Simulation summary

formula; symmetry; method; remark; result
Au2GeTe3; Cmc21; vdW-DF-cx; doubtful: the cells may differ in a second way, such as a distortion that only some of them made, so their differences needn't come from the stated change; unit cell volume (24 atoms) 753.0 Å³
Hf2TiC2; C2/m; r2SCAN meta-GGA; -; "unit cell volume 280.4 Å³; number of formula units Z 4"
YSc7C6; R3; r2SCAN+rVV10; -; "unit cell volume (hexagonal axes) 578.8 Å³; number of atoms in the cell 42"
PbCdF4; R-3m; r2SCAN meta-GGA; -; "unit cell volume (hexagonal axes) 271.3 Å³; number of formula units Z 3; volume per atom 15.07 Å³"